Calculated properties

HSE06 run on tetragonal AlRh2Mn (space group P4/mmm) (remark: other calculations of this phase find no net moment) finished: magnetic moment = 4.84 μB per formula unit
r2SCAN run on scheelite VHoO4 (remark: 4f moments left out) finished: net moment per formula unit = 0.00 μB
PBE run on SnSO4 (space group C2) finished: total spin moment per formula unit = 0.00 μB
r2SCAN run on tetragonal Fe4ZnS5 (space group P4/n) finished: magnetic moment = 0.00 μB/formula unit
r2SCAN+U run on K3MnO4 (space group I-42m) finished: total spin moment per formula unit = 0.00 μB
PBE run on trigonal Ni9PtCo2 (space group P-3m1) (remark: another spin order may be lower) finished: total magnetic moment = 9.52 μB per formula unit
r2SCAN+rVV10 run on ThSe2 (space group Pnma) finished: total spin moment = 0.00 μB/formula unit
PBEsol run on orthorhombic PdCoFe2 (space group Cmmm) (remark: another spin order may be lower) finished: magnetic moment = 7.40 μB/formula unit
r2SCANh run on CuMnVO4 (space group Cmcm) finished: magnetic moment = 0.00 μB per formula unit
r2SCAN run on cubic Cs2ZnOsC6N6 (space group Fm-3m) finished: magnetic moment = 0.00 μB per formula unit
r2SCAN+rVV10 run on rhombohedral MgGaBO6C (space group R3) finished: total magnetic moment = 0.00 μB/formula unit
r2SCAN run on tetragonal Ir4SrB4 (space group P42/n) finished: net moment per formula unit = 0.00 μB